{"formula": "Mg4Ga2N", "sg": "I41/amd", "xc": "PET-OMAD-S (machine-learned potential)", "volume of the conventional unit cell [Å³]": 452.9, "number of formula units Z": 4}
{"formula": "ReMoS3Te", "sg": "P3m1", "xc": "r²SCAN+rVV10", "unit-cell volume [Å³]": 116.0, "number of atoms in the cell": 6}
{"formula": "PbSn3O8", "sg": "Cmmm", "xc": "SevenNet-0 (machine-learned potential)", "volume of the conventional unit cell (Z = 2) [Å³]": 314.2}
{"formula": "ordered SiS0.5TeSe0.5", "sg": "Cm", "xc": "PET-OMAD-S+D3(BJ) (machine-learned potential)", "unit cell volume [Å³]": 319.1, "number of atoms in the cell": 12}
{"formula": "K2NiF6", "sg": "Fm-3m", "xc": "DFT (PBE)", "volume of the unit cell [Å³]": 567.6, "number of formula units Z": 4, "volume per atom [Å³]": 15.77}
{"formula": "GeSb2Te4", "sg": "R3m", "xc": "rev-vdW-DF2", "cell volume V (hexagonal axes, 21 atoms) [Å³]": 655.1, "volume per atom [Å³]": 31.20}
{"formula": "Ru2CoNi3Al6", "sg": "Cmmm", "xc": "DFT (PBE)", "cell volume V [Å³]": 300.7, "number of formula units Z": 2}
{"formula": "Ti2NbMo5", "sg": "P4/mmm", "xc": "DFT (r2SCAN)", "volume of the conventional unit cell [Å³]": 254.2, "number of atoms in the cell": 16}
{"formula": "LuIrSn", "sg": "P-62m", "xc": "DFT (r2SCAN)", "unit cell volume [Å³]": 181.9, "number of atoms in the cell": 9}
{"formula": "laitakarite (Bi4Se3)", "xc": "r²SCAN+rVV10", "conventional cell volume (hexagonal axes) [Å³]": 645.3, "number of formula units Z": 3}
{"formula": "Ni5Cu4In2Sb", "sg": "P3m1", "xc": "DFT (r2SCAN)", "volume of the unit cell [Å³]": 159.0, "number of atoms in the cell": 12, "volume per atom [Å³]": 13.25}
{"formula": "BaSn2Bi3", "sg": "Pmmn", "xc": "r²SCAN+rVV10", "unit cell volume [Å³]": 413.9, "number of atoms in the cell": 12}